Calculated properties

compound  symmetry  case  theory  remark  result
AgIn3P2Te2  P-4m2  N on Te's site  r2SCAN+rVV10 with HSE06 band edges  further charges may be stable  unpaired electrons (charge 0) 1; unpaired electrons (charge -1) 0.00
Cu₂CdSiTeSe₃  Cm, #8  vacancy on the Te sublattice  r2SCAN with HSE06 band edges  -  unpaired electrons (charge +2) 0.00; unpaired electrons (charge 0) 0.00; unpaired electrons (charge -1) 1
GeNb₂O₆  Cc, #9  As-on-Ge substitution  r2SCAN with HSE06 band edges  further charges may be stable  unpaired electrons (charge +1) 0.00; unpaired electrons (charge 0) 1
Ba₂MgMoO₆  Fm3̄m, #225  K-on-Ba substitution  r2SCAN with HSE06 band edges  -  unpaired electrons (charge +1) 0.00; unpaired electrons (charge 0) 1; unpaired electrons (charge -1) 0.00
Bi₂CuSbO₆  P2₁/c, #14  vacancy on the Bi sublattice  r2SCAN with HSE06 band edges  further charges may be stable  unpaired electrons (charge -2) 1; unpaired electrons (charge -3) 0.00
scandium(III) sulfide  P1̄, #2  Al-on-Sc substitution, site 2i at 0.33 0.84 0.48  r2SCAN with HSE06 band edges  -  unpaired electrons (charge +1) 1; unpaired electrons (charge 0) 0.00
Cd₂SnSiP₄  I4̄, #82  vacancy on the Si sublattice  r2SCAN with HSE06 band edges  -  unpaired electrons (charge +2) 0.00; unpaired electrons (charge +1) 1; unpaired electrons (charge 0) 0.00; unpaired electrons (charge -1) 1; unpaired electrons (charge -2) 0.00
Cu₂Al₂Te₃Se  C2, #5  vacancy on the Al sublattice  r2SCAN+rVV10 with HSE06 band edges  further charges may be stable  unpaired electrons (charge -2) 1; unpaired electrons (charge -3) 0.00